{"compound": "Ru₂NiPdP₂", "space_group": "P4̄m2", "method": "DFT (LDA)", "average volume per atom [Å^3/atom]": 13.2}
{"compound": "Ag₂CdSnS₄", "space_group": "I4̄2m", "method": "r2SCAN+rVV10", "B/G": 4.74, "longitudinal sound velocity vL [km/s]": 3.98, "shear wave velocity [km/s]": 1.61, "mean acoustic wave velocity [km/s]": 1.83, "T_Debye [K]": 188, "lower limit of lattice thermal conductivity [W/m-K]": 0.48}
{"compound": "Y₄Ge₂SeS", "space_group": "P2/m", "method": "DFT-r2SCAN", "interband contribution to ε2 at 3 eV": 8.1, "interband contribution to ε2 at 5 eV": 7.4}
{"compound": "titanite-type CaAlSiO₄F", "system": "F vacancy defect", "method": "DFT-HSE06", "ε(+/0) − Ev [eV]": 4.41, "Ec − ε(+/0) [eV]": 2.86, "ε(0/-) − Ev [eV]": 5.05, "Ec − ε(0/-) [eV]": 2.22}
{"compound": "ZrGaAl", "space_group": "Pnma", "method": "DFT-r2SCAN", "electronic density of states at the Fermi level N(EF) [per eV per atom]": 0.17}
{"compound": "Ba₃P₄(110) [Fdd2]/Li₂O(111) [Fm3̄m]", "method": "r2SCAN+rVV10 with HSE06 band edges", "barrier height for holes going from Ba₃P₄ to Li₂O [eV]": 2.23, "barrier height for electrons going from Li₂O to Ba₃P₄ [eV]": -3.37}
{"compound": "AsSF", "space_group": "P2₁/m", "system": "F interstitial, in the growth that favours it most", "method": "r2SCAN+rVV10 with HSE06 band edges", "defect formation enthalpy with the Fermi energy at midgap [eV]": 0.78}
{"compound": "L21 TiCu₂Al", "method": "DFT-PBEsol", "E_f [eV per atom]": -0.33}